Calculated properties

## hexagonal PdTe
DFT (r2SCAN) results
yellowness b*: 13
ratio of the second-greatest to the greatest of the three principal plasma energies: 0.76
plasmonic quality −ε1/ε2 at 633 nm: 1.15
contrast of the reflectance between polarisations at 633 nm: 11 points